According to rVV10, InGeTe (#12) has a volume of the conventional unit cell of 392.8 Å³, a number of atoms in the cell of 12 and a volume per atom of 32.73 Å³.

At the r2SCAN+rVV10 level, CdOsBr<sub>6</sub> (#12) shows a cell volume of 460.3 Å³, a number of atoms in the cell of 16 and a volume per atom of 28.77 Å³.

At the r²SCAN level, Ga<sub>2</sub>Si<sub>2</sub>O<sub>7</sub> (#2) shows a unit cell volume (11 atoms) of 121.0 Å³ and a volume per atom of 11.00 Å³.

At the MACE-MPA-0 (machine-learned potential) level, CaSiO<sub>2</sub>S (#99) shows a conventional cell volume of 68.88 Å³ and a number of formula units Z of 1.

According to GGA-PBEsol, CaBi<sub>2</sub>O<sub>6</sub> (#162) has a unit-cell volume of 132.3 Å³, a number of formula units Z of 1 and a volume per atom of 14.70 Å³.

At the GGA-PBEsol level, Nb<sub>3</sub>Ga<sub>4</sub> (#71) shows a unit cell volume (Z = 2) of 224.9 Å³ and a volume per atom of 16.06 Å³.

At the r2SCAN+rVV10 level, CsLuNiSe<sub>3</sub> (#11) shows a cell volume V (Z = 2) of 349.8 Å³.

According to LDA, Sn<sub>2</sub>SSe (#26) has a unit cell volume (8 atoms) of 191.8 Å³.

At the r²SCAN level, face-centered cubic Th shows a volume of the unit cell (4 atoms) of 128.0 Å³.

According to r²SCAN, BeO<sub>2</sub> (#205) has a unit cell volume (12 atoms) of 78.53 Å³.

According to MACE-MPA-0 (machine-learned potential), Pt<sub>2</sub>GeSi (#26) has a cell volume (8 atoms) of 127.7 Å³.

According to r²SCAN, AgCd<sub>2</sub>AlSe<sub>4</sub> (#42) has a cell volume of 854.3 Å³ and a number of atoms in the cell of 32.

According to PET-OMAD-S (machine-learned potential), Hf<sub>3</sub>TiP<sub>4</sub> (#156) has a conventional cell volume of 135.3 Å³ and a number of formula units Z of 1.

At the GGA-PBEsol level, MgLaCuP<sub>2</sub> (#8) shows a unit cell volume (10 atoms) of 199.8 Å³ and a volume per atom of 19.98 Å³.

At the r²SCAN level, GeAs<sub>3</sub> (#166) shows a unit cell volume (hexagonal axes, 24 atoms) of 527.5 Å³.

At the r²SCAN level, Rb<sub>3</sub>VO(CO<sub>3</sub>)(O<sub>2</sub>)<sub>2</sub> (#8) shows a conventional cell volume (26 atoms) of 431.1 Å³.

According to GGA-PBEsol, Sr<sub>2</sub>TaNbO<sub>6</sub> (#225) has a conventional cell volume of 519.5 Å³ and a number of formula units Z of 4.

According to MACE-MPA-0 (machine-learned potential), GeSiO4 (P-421m) has a cell volume V of 106.4 Å³ and a number of atoms in the cell of 12.

According to GGA-PBEsol, CaZnP (#12) has a unit cell volume of 246.4 Å³, a number of formula units Z of 4 and a volume per atom of 20.54 Å³.

According to GGA-PBEsol, Ti2W2C3 (R3m) has a unit cell volume (hexagonal axes, Z = 3) of 233.1 Å³.

According to SevenNet-l3i5 (machine-learned potential), SnSi<sub>3</sub>O<sub>8</sub> (#42) has a cell volume V (48 atoms) of 974.7 Å³.

At the revTPSS level, Rb<sub>2</sub>Li<sub>2</sub>OBr<sub>2</sub> (#139) shows a conventional cell volume of 345.6 Å³, a number of atoms in the cell of 14 and a volume per atom of 24.68 Å³.

At the r²SCAN level, Zr<sub>9</sub>Ta<sub>7</sub>N<sub>24</sub> (#146) shows a unit-cell volume (hexagonal axes, 120 atoms) of 1490 Å³.

At the PET-OMat-S (machine-learned potential) level, Zr<sub>3</sub>W (#71) shows a unit cell volume of 168.8 Å³ and a number of atoms in the cell of 8.

At the r2SCAN+U+rVV10 level, Hg<sub>3</sub>CrSe<sub>2</sub>F<sub>6</sub> (#164) shows a conventional cell volume of 220.6 Å³ and a number of formula units Z of 1.

According to r2SCAN+U, SrFeSi<sub>2</sub>O<sub>6</sub> (#61) has a volume of the conventional unit cell (Z = 8) of 948.0 Å³.

According to GGA-PBE, CdAuI<sub>3</sub> (#98) has a unit cell volume of 5635 Å³, a number of atoms in the cell of 40 and a volume per atom of 140.9 Å³.

According to SevenNet-l3i5 (machine-learned potential), SrAgF<sub>4</sub> (#140) has a unit cell volume (Z = 4) of 386.1 Å³.

According to BLYP, L10 NbIr has a unit cell volume (2 atoms) of 33.52 Å³.

According to GGA-PBEsol, δ-NiIn has a cell volume V of 29.82 Å³ and a number of formula units Z of 1.

According to MACE-MPA-0 (machine-learned potential), T′-phase La<sub>2</sub>CuO<sub>4</sub> has a volume of the conventional unit cell of 205.4 Å³ and a number of formula units Z of 2.

At the r²SCAN level, Y<sub>3</sub>Cu<sub>2</sub>Si<sub>4</sub> (#189) shows a unit cell volume of 168.6 Å³ and a number of formula units Z of 1.